Q: What does r²SCAN give for Ti2Zn2Al [Cmmm]?
A: The unscreened free-electron (Drude) plasma energy is 3.39 eV, the minimum principal-axis bare plasma energy ħω_p,min is 2.62 eV, the lowest-energy plasmon is 15.73 eV, the absorptance averaged over the solar spectrum in the opaque limit is 43 %, the visible light transmission (VLT) through a 10 nm film is 25 % and the width of the hyperbolic region is 0.00 eV.